First-principles data

Formula	Space group	Functional	Result
tetragonal In3Ir4Ti	#139	DFT (r2SCAN)	conventional cell volume 261.1 Å³; number of atoms in the cell 16
orthorhombic CoSc3C4	#71	DFT-LDA	conventional cell volume (16 atoms) 169.0 Å³
Ni5Cu2Sn	I4/mmm	SevenNet-0 (machine-learned potential)	conventional cell volume 195.2 Å³; number of atoms in the cell 16
orthorhombic AuNb2B3	#63	DFT (r2SCAN)	conventional cell volume 271.9 Å³; number of atoms in the cell 24
wurtzite-derived ZnSiN2	-	WC	conventional cell volume 165.2 Å³; number of formula units Z 4
HgSiNP	P3m1	r2SCAN+rVV10	conventional cell volume 68.43 Å³; number of formula units Z 1; volume per atom 17.11 Å³
MnCrTe2	P2/c	r2SCAN+rVV10	conventional cell volume 191.0 Å³; number of formula units Z 2; volume per atom 23.88 Å³
trigonal AlZnYC2	#156	DFT (r2SCAN)	conventional cell volume 64.35 Å³; number of formula units Z 1
NiCr2O4	Fd-3m	r2SCAN+D4	conventional cell volume 568.4 Å³; number of atoms in the cell 56; volume per atom 10.15 Å³
monoclinic Al5Fe3O12	#12	r2SCAN+U	conventional cell volume (Z = 4) 790.4 Å³
trigonal Cd4S3Se	#156	PET-OMat-S+D3(BJ) (machine-learned potential)	conventional cell volume 208.5 Å³; number of formula units Z 1
monoclinic Ti10C9	#15	DFT (r2SCAN)	conventional cell volume 812.4 Å³; number of formula units Z 4